Calculations on Pd$_6$BiSe$_2$ [I4mm] with PBEsol+DMFT at 600 K with a fixed double counting, paramagnetic yield an E$_g$ (DMFT, paramagnetic) of 0.0 eV, a DMFT mass enhancement of 1.06, a γ per formula unit (DMFT) of 12.6 mJ/(mol K²), a maximum DMFT instantaneous local moment √⟨m_z²⟩ of 0.76 μ_B and a largest long-lived local moment along one axis in paramagnetic DMFT of 0.05 μ_B.
With r²SCAN+DMFT at 600 K with a fixed double counting, paramagnetic, we obtain for NbMo$_2$Mn$_2$C [P4$_1$2$_1$2] (double counting: fixed, bands: r2scan, kelvin: 600) an E$_g$ (DMFT, paramagnetic) of 0.0 eV, a long-time local moment from DMFT of 1.84 μ_B and a DMFT instantaneous local magnetic moment of 2.73 μ_B.
With PBEsol+DMFT at 600 K with U = 4.1 eV, paramagnetic, we obtain for MgMo$_2$O$_4$ [Fd$\bar{3}$m] (u: 4.1, double counting: following, bands: pbesol, kelvin: 600) an E$_g$ (DMFT, paramagnetic) of 0.7 eV, a largest long-lived local moment along one axis in paramagnetic DMFT of 2.55 μ_B and a maximum DMFT instantaneous local moment √⟨m_z²⟩ of 2.77 μ_B.
Calculations on V5Se8 [C2/m] (double counting: fixed, bands: pbesol, kelvin: 600) with PBEsol+DMFT at 600 K with a fixed double counting, paramagnetic yield an E$_g$ (DMFT, paramagnetic) of 0.0 eV, a long-time local moment from DMFT of 2.19 μ_B and a DMFT instantaneous local magnetic moment of 2.567 μ_B.
Calculations on Dy$_3$Co$_6$Ge$_5$ [Immm] with r²SCAN+DMFT at 600 K with a fixed double counting, paramagnetic (remark: 4f levels left out; 4f moments left out) yield an E$_g$ (DMFT, paramagnetic) of 0.0 eV, a DMFT mass enhancement of 1.49, a DMFT instantaneous local magnetic moment of 1.469 μ_B and a long-time local moment from DMFT of 0.43 μ_B.
With r²SCAN+DMFT at 600 K with a fixed double counting, paramagnetic, we obtain for LiNiN [P$\bar{6}$m2] (double counting: fixed, bands: r2scan, kelvin: 600) an E$_g$ (DMFT, paramagnetic) of 0.0 eV, a DMFT mass enhancement of 1.31, a γ per formula unit (DMFT) of 3.0 mJ/(mol K²), a largest long-lived local moment along one axis in paramagnetic DMFT of 0.11 μ_B and a maximum DMFT instantaneous local moment √⟨m_z²⟩ of 1.13 μ_B.
With PBEsol+DMFT at 600 K with a fixed double counting, paramagnetic, we obtain for V$_4$CuGa$_3$ [P$\bar{4}$m2] (double counting: fixed, bands: pbesol, kelvin: 600) an E$_g$ (DMFT, paramagnetic) of 0.0 eV, a DMFT mass enhancement of 1.51, a γ per formula unit (DMFT) of 29.7 mJ/(mol K²), a largest long-lived local moment along one axis in paramagnetic DMFT of 0.46 μ_B and a maximum DMFT instantaneous local moment √⟨m_z²⟩ of 1.95 μ_B.